BiPr2O2 (space group I4/mmm) was studied in DFT (r2SCAN), where its cell volume per atom equals 23.1 A^3/atom. Mo4Gd4O11 (space group Pbam) was studied in r²SCAN+U, where its energy separation to the next valence band of the same spin equals 0.01 eV. Within DFT (r2SCAN), Al3NbCN3 (space group P3m1) is found to have a cell volume per atom of 9.4 A^3/atom. ordered AuGa0.5Al1.5 (space group P-4m2) was studied in DFT (r2SCAN), where its Bader volume averaged over Au sites equals 34.6 Å³, its Bader volume averaged over Ga sites equals 16.0 Å³ and its Bader volume averaged over Al sites equals 7.9 Å³. Within r²SCAN+rVV10, the 1L-GeSe/Cu(111) interface is found to have a work of adhesion W_adh for rigid separation of 1.188 J m⁻², an equilibrium interlayer distance d_eq of 2.435 Å, a work function Φ of the contact of 5.001 eV and a vacuum level (VL) shift due to the added sheet of -0.494 eV. Mo2FeCo3 (space group P63/mmc) was studied in DFT (r2SCAN), where its m(Mo) equals 0.12 μB, its m(Fe) equals 2.73 μB and its m(Co) equals 1.76 μB. Within DFT (r2SCAN), RaTe (space group Cmcm) is found to have a crystal density of 6.62 g/cm3, an E_hull (compound itself excluded from the hull) of 105 meV per atom and an E_coh of 3.77 eV atom⁻¹. Within DFT (PBEsol), Pd2PtSn4 (space group C2/m) is found to have a formation energy from the elements of -0.53 eV atom⁻¹. a film of Ta2C(0001) [P-3m1] on YBO3(100) [Cmcm] was studied in r²SCAN+rVV10, where its shortest interatomic distance across the interface equals 2.20 Å and its interface dipole equals 2.79 eV. Within BEEF-vdW, HgCs2I (space group Cmcm) is found to have a cell volume per atom of 62.0 A^3/atom. Rh(001) on CuAlO2(01−12) (delafossite structure) was studied in r²SCAN+rVV10 with HSE06 band edges, where its n-type Schottky barrier height equals 2.09 eV. Within DFT (r2SCAN), Ni9NbAs2 (space group P4/mmm) (remark: metallic, and in good metals electrons carry most of the heat) is found to have a bulk/shear modulus ratio of 2.65, a longitudinal sound velocity v_L of 5.74 km s⁻¹, a v_t of 2.88 km s⁻¹, a v_m of 3.23 km s⁻¹, a Θ_D of 425 K and an amorphous limit of the lattice thermal conductivity of 1.3 W m-1 K-1. AlScCaSiO6 (space group P21/c) was studied in DFT (r2SCAN), where its bulk modulus K equals 117 GPa. Within PET-OMat-S (machine-learned potential), TiW2VSi8 (space group P4/mmm) is found to have a Hill-averaged shear modulus G_H of 129.2 GPa, a modulus of elasticity (Hill average) of 312.0 GPa, an elastic tensor component C11 of 272.4 GPa, an elastic tensor component C12 of 161.1 GPa, an elastic tensor component C13 of 90.81 GPa and an elastic tensor component C33 of 371.1 GPa. Within r²SCAN+rVV10 with HSE06 band edges, vanadium incorporated on the germanium sublattice in GeSiS3 (space group P21/c) (remark: further charges may be stable) is found to have a trap level E_t − E_v (0/+) of 0.80 eV, a donor ionization energy (0/+) of 2.10 eV, a trap level E_t − E_v (2−/0) of 2.33 eV and a trap depth E_c − E_t (2−/0) of 0.57 eV. Within r²SCAN+U+rVV10, RbNiCoCl6 (space group P312) is found to have a m(Ni) of 1.67 μB and a m(Cl) of 0.04 μB.